Calculated properties

## Sr3Rh2Sb3 (space group Cmcm)
r2SCAN+rVV10 results
Sr 4d PDOS at EF (states/eV/Sr atom): 0.38
Rh 4d PDOS at EF (states/eV/Rh atom): 0.84
Sb 5s PDOS at EF (states/eV/Sb atom): 0.031
Sb 5p PDOS at EF (states/eV/Sb atom): 0.47

## orthorhombic Ti2Nb5Ru (space group #55)
r²SCAN results
Ti 3d PDOS at EF (states/eV/Ti atom): 1.49
Nb 4d PDOS at EF (states/eV/Nb atom): 0.96
Ru 4d PDOS at EF (states/eV/Ru atom): 0.38

## tetragonal Sr2Ta2O5N (space group #123)
r²SCAN results
Sr 4d PDOS at EF (states/eV/Sr atom): 0.046
Ta 5d PDOS at EF (states/eV/Ta atom): 0.78
O 2p PDOS at EF (states/eV/O atom): 0.032
N 2p PDOS at EF (states/eV/N atom): 0.015

## cubic AuAs2 (space group #205)
r²SCAN results
Au 5d PDOS at EF (states/eV/Au atom): 0.24
As 4s PDOS at EF (states/eV/As atom): 0.062
As 4p PDOS at EF (states/eV/As atom): 0.46

## orthorhombic TiTa2B4 (space group #71)
r²SCAN results
Ti 3d PDOS at EF (states/eV/Ti atom): 0.35
Ta 5d PDOS at EF (states/eV/Ta atom): 0.32
B 2p PDOS at EF (states/eV/B atom): 0.050

## HfNb2Mn (space group Immm)
r²SCAN results
Hf 5d PDOS at EF (states/eV/Hf atom): 0.47
Nb 4d PDOS at EF (states/eV/Nb atom): 0.66
Mn 3d PDOS at EF (states/eV/Mn atom): 0.63

## monoclinic MnPt3Zn (space group #15)
r²SCAN results
Mn 3d PDOS at EF (states/eV/Mn atom): 0.25
Pt 5d PDOS at EF (states/eV/Pt atom): 0.46
Zn 3d PDOS at EF (states/eV/Zn atom): 0.009

## monoclinic Zr4Ti3Co2 (space group #12)
r²SCAN results
Zr 4d PDOS at EF (states/eV/Zr atom): 0.90
Ti 3d PDOS at EF (states/eV/Ti atom): 0.84
Co 3d PDOS at EF (states/eV/Co atom): 0.52

## orthorhombic CrFe14Zn (space group #65)
r²SCAN results
Cr 3d PDOS at EF (states/eV/Cr atom): 0.70
Fe 3d PDOS at EF (states/eV/Fe atom): 0.44
Zn 3d PDOS at EF (states/eV/Zn atom): 0.012

## cubic ZnIn (space group #221)
r²SCAN results
Zn 3d PDOS at EF (states/eV/Zn atom): 0.008
In 5s PDOS at EF (states/eV/In atom): 0.13
In 5p PDOS at EF (states/eV/In atom): 0.38

## Zr2PbC (space group P63/mmc)
r²SCAN results
Zr 4d PDOS at EF (states/eV/Zr atom): 0.58
Pb 6s PDOS at EF (states/eV/Pb atom): 0.039
Pb 6p PDOS at EF (states/eV/Pb atom): 0.30
C 2p PDOS at EF (states/eV/C atom): 0.063

## MgFePd4Ga2 (space group P4/mmm)
r²SCAN results
Fe 3d PDOS at EF (states/eV/Fe atom): 1.01
Pd 4d PDOS at EF (states/eV/Pd atom): 0.28
Ga 4s PDOS at EF (states/eV/Ga atom): 0.062
Ga 4p PDOS at EF (states/eV/Ga atom): 0.49